compound  theory  calculated lower sheet's gap [eV]  calculated upper sheet's gap [eV]
monolayer GaS stacked on monolayer GeH  HSE06 with r2SCAN's spin-orbit shift  1.952  3.297